DFT (PBEsol) gives monoclinic ZrO2 [P21/c] a min. internuclear distance of 2.052 angstrom.